diamond cubic Si, arsenic-silicon pair (As_Si–Si_i) by hybrid DFT (HSE06) (remark: As_Si–Si_i(-1) has rearranged away from the named sites) -> binding energy (positive if they attract) (As_Si(+1) + Si_i(-1) + e⁻ → As_Si–Si_i(-1)) 1.32 eV
bridgmanite (MgSiO3) (Pnma), magnesium vacancy defect (VMg), defect formation energy minimized over growth conditions by r²SCAN with HSE06 band edges (remark: further charges may be stable) -> formation energy with Fermi level at valence band top (charge +4) 1.20 eV, formation energy with Fermi level at valence band top (charge +3) 0.73 eV, formation energy with Fermi level at valence band top (charge +2) 1.20 eV, formation energy with Fermi level at valence band top (charge -1) 4.64 eV, formation energy with Fermi level at valence band top (charge -2) 6.78 eV
ScNiB4 (Pbam) by DFT (r2SCAN) -> nearest neighbours (B–B) 1.71 Å, nearest neighbours (Ni–B) 2.15 Å, nearest neighbours (Sc–B) 2.47 Å
B2 Mg1 O6 Ti1 (R-3), temperature: 300 by Boltzmann equation in r²SCAN+U -> mean lattice thermal conductivity at 300 K by the Boltzmann equation in r2SCAN+U 13.63 W/(m K), lattice thermal conductivity in its worst direction at 300 K by the Boltzmann equation in r2SCAN+U 10.20 W/(m K), ratio of the best direction's lattice thermal conductivity to the worst's at 300 K by the Boltzmann equation in r2SCAN+U 1.51, mean width of the phonons, as a share of their frequency, at 300 K by the Boltzmann equation in r2SCAN+U 0.95 %, share of the lattice thermal conductivity that is tunnelling between modes at 300 K by the Boltzmann equation in r2SCAN+U 2.48 %
Bi7Zn16GaV8O48 (P1) by DFT (r2SCAN) -> shear modulus 32 GPa, Young's modulus 85 GPa
Ga4 N1 P2 Sb1 (Pmm2) by DFT (r2SCAN) -> lattice constant a 3.787 Å, lattice constant b 3.840 Å, lattice constant c 10.76 Å, density 5.058 g/cm³, mean distance to the nearest neighbour 2.283 Å
RbLuSe4 (rubidium lutetium selenide) (P4/nbm) by hybrid DFT (HSE06) -> computed least direct gap 2.07 eV, computed band gap with spin-orbit coupling 1.11 eV
Gd3 Nb1 O4 S3 (Pna21) by hybrid DFT (HSE06) -> computed least direct gap 3.41 eV